When TaSi₂ on a GaN(0001) substrate is calculated with r²SCAN, the interfacial energy γ is 1.51 J m-2.

When NiB on a Ga₂AsP(001) substrate is calculated with r²SCAN, the interfacial energy γ is 1.02 J m-2.

When PtGe2 on In2AsP(001) is calculated with r²SCAN, the interfacial energy γ is 0.578 J m-2.

We ran r²SCAN on AuAl₂ on a CdTe(001) substrate and found that its interfacial energy γ is 1.00 J m-2.